Simulation summary

| formula | space group | case | functional | remark | result |
|---|---|---|---|---|---|
| Hf2SnGeO8 | Cmmm, no. 65 | - | PBEsol | - | atomic volume 11.6 Å³ per atom |
| Y4Pd3Cu | Pmm2, no. 25 | - | r2SCAN | - | resistivity at 300 K with current parallel to a 21 μΩ cm; ρb(300 K) 15 μΩ cm; resistivity parallel to c at 300 K 40 μΩ cm |
| K3Sc3CrTe8 | R-3m, no. 166 | - | r2SCAN+rVV10 | - | absolute local spin moment on Cr including SOC 3.20 μ_B |
| Sc4GeC2 | Cmcm, no. 63 | - | HSE06 | - | highest Sc on-site moment magnitude within atom-centered spheres 0.13 μ_B |
| Hf2S | P63/mmc, no. 194 | ε_biax = -2.4% in the (10-10) plane | PBEsol | - | softest optical mode frequency at q = 0 (negative if unstable) 77.00 cm⁻¹ |
| KNaUBr6 | P-31c | - | r2SCAN+U | - | atomic volume 37.5 Å³ per atom |
| MoSeS | P-3m1, no. 164 | Ni_Mo center | HSE06 | further charges may be stable | charge-state transition level (0/−) referenced to the VBM 0.56 eV; charge-state transition level (0/−) under the CBM 0.70 eV; charge-state transition level (−/2−) referenced to the VBM 1.14 eV; charge-state transition level (−/2−) under the CBM 0.12 eV |
| W7Ir | Pm-3, no. 200 | - | PET-MAD-S 1.6 (machine-learned potential) | - | atomic volume 15.8 Å³ per atom |
| KTiTaO5 | Pnma, no. 62 | - | TASK | - | theoretical difference between the minimum direct gap and the fundamental gap with the TASK functional 0.07 eV |
| MgIn6Sn2 | P-3m1, no. 164 | - | r2SCAN | elastically unstable | ρ_calc 6.63 g/cm³ |
| CsTi2Cl7 | P21/m, no. 11 | 300 K | r2SCAN+U+rVV10 | - | a-axis lattice thermal conductivity of a single 100 nm grain 0.39 W m⁻¹ K⁻¹; single-grain lattice thermal conductivity κl (b axis, 100 nm grain) 1.2 W m⁻¹ K⁻¹; lattice thermal conductivity κL of an individual 100 nm crystallite along the c axis 0.50 W m⁻¹ K⁻¹ |
| CaB2C2 | I4/mcm, no. 140 | C_i center | r2SCAN with HSE06 band edges | - | full width at half maximum of the emission band at 300 K for hole capture at charge -1 0.28 eV |